Crystal, Space group, System, Theory, Remark, Result, measured
CuScMg2, #139, -, PET-OMat-S (machine-learned potential), -, average volume per atom 19.7 A^3/atom, -
B8O, Cm, holes, HSE06 + spin-orbit coupling, -, peak relaxation-time-normalized power factor at room temperature with S at least 100 μV K⁻¹ in absolute value 3.4 ×10¹⁰ W/(m K² s), -
TlCuO, I41/a, temperature: 300, r²SCAN+U, -, "largest principal value of the r2SCAN+U BTE lattice thermal conductivity tensor at room temperature 0.41 W/(m·K); average lattice thermal conductivity of the isotopically pure crystal at room temperature (BTE, r2SCAN+U) 0.38 W/(m·K); four-phonon scattering fraction for heat-carrying modes at room temperature from the Boltzmann transport equation with r2SCAN+U 30.8 %; Λ50 (r2SCAN+U phonon BTE, 300 K) 2.0 nm; a-axis lattice thermal conductivity κ_lat at room temperature (r2SCAN+U, phonon BTE) 0.37 W/(m·K); lattice thermal conductivity along the b axis at room temperature (BTE, r2SCAN+U) 0.37 W/(m·K)", -
IrIn6O12, #148, "neutral vacancy on the In sublattice (V_{In}), In-rich", r2SCAN meta-GGA, -, unrelaxed formation energy E_f 9.80 eV; change in total magnetic moment 1 Bohr magnetons, -
ZnMgS2, #33, -, r2SCAN meta-GGA, -, optical dielectric constant 4.49; ionic permittivity 2.88; optical refractive index 2.12; birefringence Δn 0.022; sub-bandgap reflectance 0.129; electronic dipole polarizability 10.8 Å³ per formula unit, -
Ir2YMg2, #139, -, DFT (PBEsol), without LO-TO splitting, highest Γ-point phonon frequency 354 cm⁻¹, -
Fe2P-type Pd2Si (10-10)/cubic Li2S (110), -, -, r²SCAN+rVV10, this method failed a lab check: work of separation, work of separation 0.90 J/m^2, -
NiAs-type SnCu, -, -, PBEsol + spin-orbit coupling, -, Eliashberg coupling constant λ 0.32; share of the total EPC constant due to the three lowest-frequency phonon branches 45 %; Tc 0.00 K; superconducting critical temperature Tc (anisotropic calculation) 0.00 K; Sommerfeld constant γ including the electron-phonon factor (1 + λ) 2.0 mJ/(K² mol of formula units); spin-summed density of states at the Fermi energy 0.32 per eV per atom, "SnCu (amorphous, metallic glass): superconducting temperature 3.01 K"
C17H22O5S, #1, -, r²SCAN+rVV10, -, EFG Vzz (S) -26.7 ×10²¹ V/m²; electric field gradient asymmetry η at the sulfur nucleus 0.63; magnitude of e²qQ/h at the S site 44.8 MHz; max. NQR freq. (S) 23.9 MHz, -
Ti4Ni2O, Fd-3m, -, BLYP, -, rigidity modulus μ of the isotropic aggregate 62.3 GPa; Young's modulus of a randomly oriented polycrystal 165 GPa; polycrystalline Poisson's ratio ν 0.324; c11 244 GPa; c12 113 GPa; c13 113 GPa, "Ti4Ni2O (phase not stated): Young's modulus 261.9 GPa (reaction phase in brazed joint, nanoindentation)"
CdNa4H6, #9, -, r2SCAN meta-GGA, -, EFG Vzz (Cd) -4.40 ×10²¹ V/m²; electric field gradient asymmetry η at the cadmium nucleus 0.98, -
Ga8As7N, #216, -, r2SCAN meta-GGA, -, Ga 4s orbital occupancy per atom 1.0; occupied Ga 4s band centre relative to EF -7.08 eV; Ga 4p orbital occupancy per atom 1.7; occupied Ga 4p band centre relative to EF -4.20 eV; As 4s orbital occupancy per atom 1.4; occupied As 4s band centre relative to EF -11.00 eV, -